First-principles data

Calculations on Ho2Be2SiO7 [P-421m] with r²SCAN shifted to the HSE06 gap yield a refractive index at 589 nm (across c) of 1.82 and a refractive index at 589 nm (along c) of 1.79.
Calculations on rhombohedral KDyS2(10-14) with a cubic TiRu(110) overlayer with r²SCAN+rVV10 yield a shortest distance across of 2.51 Å and an interface dipole of 1.93 eV.